r2SCAN+U predicts that KMnAlO<sub>4</sub> (space group P2/m) has an electron mass (along b) of 1.1 m_e, an electron mass (at 17° from the normal to the bc plane) of 5.3 m_e and an electron mass (at 17° from c) of 12 m_e.
r2SCAN+rVV10 predicts that K<sub>4</sub>MgCl<sub>6</sub> (space group R-3c) has an electron density of states mass of 0.44 m_e, an effective density of conduction states at 300 K of 7.3e+18 per cm³, a distance to the next conduction band of 1.16 eV, a hole mass of 17 m_e, a hole density of states mass of 23 m_e and an effective density of valence states at 300 K of 2.8e+21 per cm³.
r2SCAN+U gives NaCu<sub>3</sub>F<sub>6</sub> (space group Cmmm) an interband ε2 (0.5 eV) of 1.4, an interband ε2 (0.75 eV) of 0.38, an interband ε2 (1 eV) of 0.04, an interband ε2 (1.25 eV) of 0.00, an interband ε2 (1.5 eV) of 0.00 and an interband ε2 (2 eV) of 0.22.
DFT (r2SCAN) gives MgHgSi2As4 (space group I-4) (at 600 K) a lattice thermal conductivity within one 100 nm grain (a) of 1.2 W/(m K), a lattice thermal conductivity within one 100 nm grain (b) of 1.2 W/(m K) and a lattice thermal conductivity within one 100 nm grain (c) of 0.95 W/(m K).
DFT (r2SCAN) predicts that K<sub>2</sub>ZnP<sub>4</sub>O<sub>12</sub> (space group Cc) has an elastic constant (C11) of 113 GPa, an elastic constant (C12) of 26.6 GPa, an elastic constant (C13) of 32.1 GPa, an elastic constant (C22) of 65.0 GPa, an elastic constant (C23) of 18.1 GPa and an elastic constant (C33) of 62.0 GPa.
DFT (r2SCAN) predicts that Ca<sub>2</sub>Ni<sub>3</sub>PdGe<sub>4</sub> (space group P-4m2) has a formation energy of -0.6 eV per atom.
DFT-PBEsol predicts that NbCoNiCu (space group Pmmm) has a volume of 12 Å³ per atom.
r2SCAN+rVV10 gives a (10-11)-oriented WC-type zirconium monotelluride surface a surface energy of 1.3 J/m².